trigonal Sc₂MnZn₆ (space group P3̄m1, trigonal) by r2SCAN meta-GGA => magnetic moment 0.00 μB per formula unit
pyrite-type nickel diarsenide (space group Pa3̄, cubic) by r2SCAN meta-GGA => total magnetic moment 0.00 μB per formula unit
FeF4 (space group P-421m) by r²SCAN+U => total magnetic moment 0.00 μB per formula unit
rhombohedral Hf₂AsTe₂ (space group R3m, rhombohedral) by r²SCAN+rVV10 => total spin moment 0.00 μB per formula unit
orthorhombic Th₂Ge₃Sb (space group Amm2, orthorhombic) by r2SCAN meta-GGA => magnetic moment 0.00 μB per formula unit
beta-lithium nitride by HSE06 hybrid DFT => magnetic moment 0.00 μB per formula unit
tetragonal CrRuO₄ (space group I4₁md, tetragonal) by r2SCAN meta-GGA => net moment per formula unit 2.22 μB
alpha-tetraphosphorus trisulfide diiodide by r²SCAN+rVV10 => total magnetic moment per formula unit 0.00 μB
orthorhombic Nb₂BN (space group Cmcm, orthorhombic) by DFT (PBEsol) => total spin moment 0.00 μB/formula unit
tetragonal U₂FeSi (space group I4/mcm, tetragonal) by r2SCAN meta-GGA (remark: the magnetic order is undecided) => magnetic moment per formula unit 3.09 μB
triclinic Cu₈Si₃CS₁₂ (space group P1, triclinic) by B3LYP => total spin moment 0.00 μB/formula unit
Pb2NiN2 (space group Fmmm) by HSE06 hybrid DFT => net magnetic moment 0.00 μB per formula unit